fcc nickel by LDA → unit cell volume 39.96 Å³, number of atoms in the cell 4, volume per atom 9.991 Å³
Tl$_{2}$ZnSnSe$_{4}$ [I$\bar{4}$2m] by PET-OMat-S (machine-learned potential) → volume of the unit cell (16 atoms) 459.3 Å³
CsKHgO$_{2}$ [I4mm] by SevenNet-l3i5+D3(BJ) (machine-learned potential) → unit cell volume (10 atoms) 254.8 Å³
Rb$_{2}$Au$_{7}$As$_{4}$ [C2] by PBE → unit cell volume (26 atoms) 775.6 Å³
V$_{4}$MoAl [P4/mmm] by OFR2 → unit-cell volume 82.46 Å³, number of formula units Z 1
Mg2Zn5Hg3S6Se4 [C2] by PBEsol → cell volume V 914.2 Å³, number of atoms in the cell 40, volume per atom 22.86 Å³
YAl$_{3}$N$_{4}$ [Cmmm] by MACE-MPA-0+D3(BJ) (machine-learned potential) → unit cell volume (Z = 2) 158.3 Å³
C [Fd-3m] by PET-OMat-S (machine-learned potential) → cell volume (8 atoms) 45.65 Å³